First-principles data

With GFN1-xTB (tight binding), we obtain for HfTi3O8 [C2/m] a unit-cell volume of 232.7 Å³ and a number of formula units Z of 2. With PET-OMat-S (machine-learned potential), we obtain for PtAl5 [P-3m1] a unit-cell volume (Z = 1) of 96.75 Å³.